Calculated properties

## CrSbS3 (P2_1/m, monoclinic)
r²SCAN+rVV10 results
energy separation between the spin-up and spin-down valence band maxima: 0.08 eV
opposite-spin conduction band edge above the CBM: 0.44 eV